First-principles data

[r²SCAN] tetragonal PbAm2O2 [I4/mmm]: mean Bader basin volume (Pb) = 41.9 Å³, mean Bader basin volume (Am) = 20.9 Å³, mean Bader basin volume (O) = 12.3 Å³